Computed values

[DFT (PBE)] orthorhombic MnNbZr [Imma]: volume of the conventional unit cell = 207.5 Å³, number of formula units Z = 4, volume per atom = 17.29 Å³
[MACE-MPA-0 (machine-learned potential)] stillwellite-type BBaO₅P: volume of the conventional unit cell (Z = 3) = 320.6 Å³
[DFT (PBE)] CaGaGeH [P3m1]: volume of the conventional unit cell (Z = 1) = 71.56 Å³, volume per atom = 17.89 Å³
[DFT (r2SCAN)] rhombohedral Ag₄BaMg₂Zn [R3̄m]: volume of the conventional unit cell (hexagonal axes, 24 atoms) = 544.4 Å³, volume per atom = 22.68 Å³
[PET-OMat-S (machine-learned potential)] monoclinic AuV₂ [C2/m]: volume of the conventional unit cell = 178.6 Å³, number of atoms in the cell = 12
[r2SCAN+U] Ruddlesden–Popper O₇Sr₃V₂: volume of the conventional unit cell = 302.4 Å³, number of atoms in the cell = 24
[SevenNet-0 (machine-learned potential)] tetragonal ordered Hf₀.₇₅Zr₀.₂₅Se₂ [P4̄m2]: volume of the conventional unit cell (12 atoms) = 282.8 Å³
[DFT (PBEsol)] rhombohedral BiFeLa₂O₆ [R3̄]: volume of the conventional unit cell (hexagonal axes) = 428.0 Å³, number of formula units Z = 3
[optB88-vdW] tetragonal AgCu₅ [P4/mmm]: volume of the conventional unit cell (Z = 1) = 77.70 Å³, volume per atom = 12.95 Å³
[SevenNet-l3i5 (machine-learned potential)] CuAu-type NiPt: volume of the conventional unit cell (Z = 1) = 26.80 Å³
[PBE+U] GdDy2NbO7 [Cmcm]: volume of the conventional unit cell (Z = 4) = 600.6 Å³, volume per atom = 13.65 Å³
[revTPSS] YCl3 [C2/m]: volume of the conventional unit cell (Z = 4) = 625.4 Å³
[DFT (r2SCAN)] sulvanite Cu3NbS4 [P-43m]: volume of the conventional unit cell (Z = 1) = 164.6 Å³
[DFT (r2SCAN)] cubic Co₂₅Ni₄ [I4̄3m]: volume of the conventional unit cell (58 atoms) = 629.3 Å³
[DFT (PBEsol)] triclinic Hg₂MgSe₆Zn₃ [P1]: volume of the conventional unit cell = 300.3 Å³, number of formula units Z = 1
[PET-OMat-S (machine-learned potential)] GeSn10C [P3m1]: volume of the conventional unit cell (Z = 1) = 386.6 Å³, volume per atom = 32.22 Å³
[DFT (PBEsol)] cubic HgLiMgPd [F4̄3m]: volume of the conventional unit cell (Z = 4) = 268.9 Å³
[revPBE] tetragonal HfO₂ [P4₂/nmc]: volume of the conventional unit cell = 69.22 Å³, number of formula units Z = 2
[r2SCAN+D3(BJ)] O1-CoO₂: volume of the conventional unit cell (3 atoms) = 28.67 Å³
[DFT (r2SCAN)] Ga3PAs2 [I-4m2]: volume of the conventional unit cell = 265.0 Å³, number of atoms in the cell = 12
[r2SCAN+D3(BJ)] trigonal AsGeRb [P3m1]: volume of the conventional unit cell (Z = 1) = 85.45 Å³, volume per atom = 28.48 Å³
[r2SCAN+U] TiRuO4 [P-421m]: volume of the conventional unit cell (Z = 2) = 126.6 Å³
[r2SCAN+rVV10] rhombohedral C₂HgN₂O₂ [R3̄m]: volume of the conventional unit cell (hexagonal axes, Z = 3) = 327.6 Å³, volume per atom = 15.60 Å³
[MACE-MPA-0 (machine-learned potential)] hexagonal Al₃Mo₂Ru [P6₃/mmc]: volume of the conventional unit cell = 175.5 Å³, number of formula units Z = 2
[DFT (PBEsol)] monoclinic HfOSc₃ [Cm]: volume of the conventional unit cell = 364.7 Å³, number of formula units Z = 4
[DFT (r2SCAN)] monoclinic Ge₄NbNi₄W₃ [Pm]: volume of the conventional unit cell (12 atoms) = 163.0 Å³, volume per atom = 13.58 Å³
[DFT (r2SCAN)] monoclinic ZnC₄O₄·2H₂O [C2/c]: volume of the conventional unit cell = 607.8 Å³, number of formula units Z = 4
[DFT (PBEsol)] trigonal HgSe₃Te₃Zn₅ [P3m1]: volume of the conventional unit cell (12 atoms) = 314.5 Å³
[PET-OMAD-S (machine-learned potential)] zincblende GeSn: volume of the conventional unit cell = 228.0 Å³, number of formula units Z = 4
[PET-OMAD-S (machine-learned potential)] orthorhombic AlO₄V [Cmcm]: volume of the conventional unit cell (Z = 4) = 258.7 Å³, volume per atom = 10.78 Å³
[DFT (r2SCAN)] cubic InNZr₃ [Pm3̄m]: volume of the conventional unit cell (5 atoms) = 91.65 Å³, volume per atom = 18.33 Å³
[DFT (PBEsol)] monoclinic Br₂Hg₃Se₂ [C2/m]: volume of the conventional unit cell (Z = 8) = 1615 Å³, volume per atom = 28.84 Å³